Q: What does r2SCAN give for Ti8CoAu3 [P4/mmm]?
A: The avg. Bader vol. (Ti) is 13.2 Å3, the avg. Bader vol. (Co) is 18.1 Å3 and the avg. Bader vol. (Au) is 23.2 Å3.

Q: What does HSE06+SOC give for conduction electrons in BaSr3Sb2O [I4mm]?
A: The S at carrier concentration 1e+18 cm⁻³ and T = 600 K is -428 μV K⁻¹, the S at carrier concentration 1e+19 cm⁻³ and T = 600 K is -236 μV K⁻¹ and the S at carrier concentration 1e+20 cm⁻³ and T = 600 K is -87 μV K⁻¹.

Task: estimate the DD-r2SCANH with spin-orbit coupling result for ordered Cd0.8Zn0.2S [I-4].
Answer: calculated bandgap 2.80 eV

Task: estimate the r2SCAN result for tetragonal scheelite BiVO4.
Answer: Pugh's ductility index (B/G) 2.98, longitudinal sound velocity 5.35 km s⁻¹, transverse acoustic velocity 2.58 km s⁻¹, Debye sound velocity v_D 2.90 km s⁻¹, Debye characteristic temperature 370 K and κ_min 1.1 W/m·K

Task: estimate the r2SCAN+SOC result for valence-band holes in BaSrMgAsP [Cmc21].
Answer: maximum power factor per unit relaxation time (PF/τ) at 300 K 7.2 ×10¹⁰ W/(m K² s), maximum power factor per unit relaxation time (PF/τ) at 600 K 21 ×10¹⁰ W/(m K² s) and maximum power factor per unit relaxation time (PF/τ) at 900 K 32 ×10¹⁰ W/(m K² s)

Q: What does the study of doping limits (r2SCAN, against HSE06's band edges) give for NaLiCdO2 [C2/m]?
A: The n-type doping limit below the CBM is 0.319 eV and the p-type dopability limit above the valence band edge is 0.67 eV.

Q: What does optB88-vdW give for ordered Ta1.5Nb0.5WAg [Pmm2]?
A: The mean density of states in a window of roughly ±0.2 eV centred on E_F is 0.864 states/eV per atom.

Q: What does r2SCAN+SOC give for Ni6AuZnN2 [Fm-3m]?
A: The net spin magnetization is 0.07 T.

Task: estimate the OFR2 result for SrTlB2O6 [R-3].
Answer: average volume per atom 13.0 Å3/atom

Task: estimate the r2SCAN result for D019 WCo3 [P63/mmc].
Answer: intraband plasma frequency 2.33 eV, Fermi velocity v_F (rms) 1.86 ×10⁵ m/s, bulk resistivity × electron mean free path 18.9 ×10⁻¹⁶ Ω m², min. plasma freq. 2.33 eV, maximum plasma frequency 2.35 eV and resistivity scaling figure of merit ρλ for the best axis 17.8 ×10⁻¹⁶ Ω m²

Q: What does r2SCAN give for Ag3AsS4 [Pmn21] (shear strain of +6.75% between the [100] and [010] directions) (remark: doubtful: the cell may not be fully relaxed)?
A: The calculated minimum direct energy gap is 0.843 eV.

Task: estimate the LDA result for a (110)-oriented surface of CaLaCuGa intermetallic [F-43m] (film thickness 10.2 Å).
Answer: mean density of states in a window of roughly ±0.2 eV centred on E_F 0.633 states/eV per atom